Calculated properties

r2SCAN run on La2CuScSe5 (space group Cmc21) finished: unit cell volume = 864.0 Å³, number of atoms in the cell = 36, volume per atom = 24.00 Å³
PBE0 run on Mg2LiGaS4 (space group #121) finished: volume of the conventional unit cell (16 atoms) = 342.2 Å³
PET-OMAD-S (machine-learned potential) run on K2TaNbO6 (space group Imm2) finished: volume of the unit cell = 254.3 Å³, number of formula units Z = 2
CHGNet 0.3.0 (machine-learned potential) run on Gd2MoO6 (space group #121) finished: volume of the conventional unit cell (Z = 2) = 272.4 Å³
PBE run on potassium tetrafluoromanganate(III) (KMnF4) (space group #2) finished: unit cell volume (Z = 3) = 319.5 Å³, volume per atom = 17.75 Å³
r²SCAN+rVV10 run on Rb3TlS3 (space group C2/m) finished: unit-cell volume (Z = 4) = 948.4 Å³, volume per atom = 33.87 Å³
PET-OMAD-S (machine-learned potential) run on WMoO6 (space group Cmm2) finished: unit cell volume = 446.9 Å³, number of atoms in the cell = 32
PBEsol run on Ni2Ga (space group #65) finished: volume of the unit cell (Z = 2) = 69.30 Å³, volume per atom = 11.55 Å³
PBEsol run on FeB-type YNi finished: volume of the conventional unit cell = 154.7 Å³, number of atoms in the cell = 8
LDA run on Heusler HfPd2Al (space group #225) finished: unit cell volume (Z = 4) = 250.4 Å³
r2SCAN run on Sr3CaNp2N6 (space group #12) finished: unit cell volume = 394.6 Å³, number of atoms in the cell = 24, volume per atom = 16.44 Å³
PBE run on RuTiAl2 (space group #225) finished: unit-cell volume (16 atoms) = 235.9 Å³
r2SCAN run on Mg3Pd4In4 (space group Immm) finished: cell volume (22 atoms) = 416.2 Å³, volume per atom = 18.92 Å³
r2SCAN run on Cu3BS4 (space group #121) finished: unit cell volume = 250.6 Å³, number of formula units Z = 2
HSE06 run on LiMgPtBi (space group #216) finished: unit cell volume = 291.4 Å³, number of formula units Z = 4, volume per atom = 18.21 Å³
vdW-DF3-opt2 run on Ga2TeSSe (space group Cc) finished: volume of the conventional unit cell (Z = 4) = 562.6 Å³, volume per atom = 28.13 Å³
PBEsol run on NbRhCoAl (space group #99) finished: unit cell volume (Z = 1) = 53.46 Å³, volume per atom = 13.36 Å³
PET-MAD-S 1.6 (machine-learned potential) run on GaAl2B2P5 (space group #44) finished: cell volume V = 331.3 Å³, number of formula units Z = 2
r2SCAN run on Hf3Ta3Si4 (space group Amm2) finished: volume of the unit cell (20 atoms) = 333.2 Å³
r2SCAN run on Li3AuN4 (space group P-3m1) finished: cell volume V = 86.88 Å³, number of atoms in the cell = 8, volume per atom = 10.86 Å³
r²SCAN+rVV10 run on LiAcBi (space group #129) finished: unit cell volume (Z = 2) = 177.7 Å³
r²SCAN+rVV10 run on NaPt2Te3 (space group P-3m1) finished: volume of the conventional unit cell (12 atoms) = 316.0 Å³
AM05 run on LaZn (space group #74) finished: volume of the conventional unit cell = 192.6 Å³, number of atoms in the cell = 8, volume per atom = 24.08 Å³
HISS run on Zr8Cu2FeNi (space group P422) finished: unit cell volume (12 atoms) = 228.4 Å³